crystal; space group; method; result
HfPt3S8; P-3m1; MACE-MPA-0+D3(BJ) (machine-learned potential); "unit cell volume (12 atoms) 227.6 Å³; volume per atom 18.96 Å³"
monoclinic AuNpO2(TeO3)2; C2/m; r2SCAN+rVV10; "volume of the unit cell 378.0 Å³; number of formula units Z 2"
cubic MgCuAgGa; F-43m; r2SCAN; volume of the conventional unit cell (16 atoms) 246.7 Å³
pyrochlore bismuth stannate; Fd-3m; PBEsol; volume of the conventional unit cell (Z = 8) 1201 Å³